Crystal & Space group & Functional & Result \\
\hline
hexagonal Pt$_{6}$SiGe$_{2}$ & P$\bar{6}$, #174 & r²SCAN & volume of the unit cell (Z = 1) 137.0 Å³ \\
orthorhombic HfGeO$_{4}$ & Pmmm, #47 & GGA-PBEsol & unit-cell volume (Z = 2) 132.6 Å³ \\
Zr2N2O & P1 & CHGNet 0.3.0 (machine-learned potential) & unit-cell volume (Z = 4) 264.0 Å³ \\
ilmenite-type MgGeO3 & R-3 & r2SCAN+D3(BJ) & unit cell volume (hexagonal axes, Z = 6) 288.0 Å³ \\
3R-NbSe2 & R3m & GFN1-xTB (tight binding) & unit cell volume (hexagonal axes, Z = 3) 158.5 Å³ \\
jacobsite (MnFe$_{2}$O$_{4}$) & - & MACE-MPA-0 (machine-learned potential) & volume of the unit cell (56 atoms) 661.6 Å³; volume per atom 11.81 Å³ \\
trigonal In$_{2}$AsSb & P3m1, #156 & PET-MAD-S 1.6 (machine-learned potential) & unit cell volume 126.3 Å³; number of atoms in the cell 4 \\
monoclinic Ca$_{2}$Zn$_{2}$AsPH$_{2}$ & Cm, #8 & GGA-PBEsol & volume of the unit cell (32 atoms) 536.0 Å³ \\